monoclinic Rb₃LuF₆ (rubidium lutetium fluoride) (C2/m, monoclinic), Cl-for-F substitution (ClF) (3-fold site), 1 in 18
functional: HISS
calculated max. energy gap near EF: 7.755 eV
calculated occupied-unoccupied gap: 7.755 eV

LaNi2Zn (Pmmn)
functional: r2SCAN
bare intraband plasma frequency ħω_p: 3.75 eV
minimum Drude plasma frequency over polarization directions: 2.19 eV
lowest volume plasmon energy Ep: 12.11 eV
Q_LSP (−ε′/ε″) at 633 nm: 0.12
solar energy absorption of an opaque layer: 38 %
visible transmittance T_vis at a film thickness of 10 nm: 24 %

Ru2Ag (P-6m2)
functional: rSCAN
density of electronic states g(E) within roughly 0.2 eV on either side of the Fermi level: 0.644 states/eV per atom
spin polarization near EF: -9.53 %
largest on-site spin moment: 1.203 μ_B

PaNi2H6 (P6/mmm)
functional: r2SCAN
density of states at the Fermi level with spin-orbit coupling: 0.27 per eV per atom